Computed values

CaUB4C4 in P4/mnc, (001) surface | r2SCAN (remark: on (001), next to Ca and U) | E_FS(CH4 dissociation, adjacent fragments, r²SCAN): -1.35 eV
SrO(01-13) surface in P-3m1, trigonal | r2SCAN (remark: on (01−13), C next to Sr, H to O) | E_FS(CH4 dissociation, adjacent fragments, r²SCAN): -1.00 eV